DFT results

| Formula | Space group | Method | Remark | Result |
|---|---|---|---|---|
| Cs4NiP3PdSb | Amm2 | DFT (r2SCAN) | - | magnetic moment per formula unit 0.00 μB |
| Cs2CdSn4 | Imm2 | r2SCAN+rVV10 | - | net moment per formula unit 0.00 μB |
| C4K4NiPt | P-3m1 | r2SCAN+rVV10 | - | magnetic moment 0.00 μB per formula unit |
| pyrite-type MgTe2 | Pa-3 | r2SCAN+rVV10 | - | net magnetic moment 0.00 μB/formula unit |
| Bi6Co5Zr6 | P-4m2 | DFT (r2SCAN) | - | magnetic moment 0.00 μB per formula unit |
| NpO12Yb6 | R-3 | r2SCAN+U | - | total spin moment 7.00 μB/formula unit |
| O5RuY2 | C2/m | DFT (r2SCAN) | the magnetic order is undecided | total magnetic moment per formula unit 0.00 μB |
| Cu2O4SiZn | P-3m1 | RPBE | doubtful: the run may have ended in a false, metastable or unconverged electronic or spin state | total magnetic moment per formula unit 0.00 μB |
| Al5Nb | R32 | DFT (PBEsol) | - | total spin moment 0.00 μB/formula unit |
| SbPO4 (antimony phosphate) | P4/nmm | r2SCAN+rVV10 | - | net magnetisation 0.00 μB per formula unit |
| As2TiZr | P-3m1 | DFT (r2SCAN) | - | net moment per formula unit 0.00 μB |
| Mn6NiRh5 | Immm | DFT (r2SCAN) | - | total spin moment 25.70 μB per formula unit |